When C14H12N2O (space group P-1) is calculated with r²SCAN + spin-orbit coupling, the magnitude of the valence-band spin splitting is 0.00 meV, the linear spin-splitting coefficient for holes is 0.00 eV Å, the conduction-band spin splitting is 0.00 meV and the conduction-band spin-splitting coefficient α is 0.00 eV Å.
When chalcopyrite AgAlS2 (space group I-42d) is calculated with a thermal average over PBEsol's bands (fitted to HSE06's), the electron conductivity effective mass (HSE06) is 0.252 m_0.
When Ba3(CN2)2 (space group Immm, no. 71) is calculated with DFT-r2SCAN (remark: metallic, and in good metals electrons carry most of the heat), the Pugh ratio (K/G) is 1.62, the P-wave velocity V_P is 4.04 km/s, the shear-wave speed c_s is 2.35 km/s, the mean sound velocity v_m is 2.61 km/s, the Debye temperature is 291 K and the minimum lattice thermal conductivity is 0.68 W/(m K).
When Cu3Mo2O9 (space group Pnma, no. 62) is calculated with DFT-r2SCAN, the bulk modulus B_0 is 57 GPa.
When Au2CaSiS4 (space group Pmn2_1, no. 31) is calculated with DFT-PBEsol, the atomic volume is 21.9 Å3/atom.
When HfCoRhPt (space group Pmmm) is calculated with DFT-r2SCAN, the DOS at E_F with SOC is 0.39 per eV per atom and the cohesive energy per atom with spin-orbit coupling (SOC) is 6.03 eV/atom.
We ran DFT-r2SCAN on Li7CoN4 (space group P4_2/nmc, no. 137) and found that its hole effective mass in the ab plane is 0.91 m_0 and its c-axis hole mass m_h,c is 5.9 m_0.
When Hf5ZrAuSn (space group Pmm2) is calculated with DFT-PBEsol, the v_L (polycrystal) is 4.087 km/s, the polycrystalline transverse sound velocity is 2.309 km/s and the θ_D from elastic constants is 280.2 K.